{"formula": "NaH3Se2O6", "sg": "P21/c", "xc": "r2SCAN shifted to the HSE06 gap", "refractive index for 589 nm light polarised parallel to the b-axis": 1.68, "n (λ = 589 nm, E at 14° to a)": 1.75, "principal index of refraction at λ = 589 nm with vibration direction 42° from c": 1.81}
{"formula": "15R-SiC", "case": "H at an interstitial site (H_i)", "xc": "r2SCAN with HSE06 band edges", "E(+/-) - E_VBM [eV]": 1.83, "E_CBM - E(+/-) [eV]": 1.03}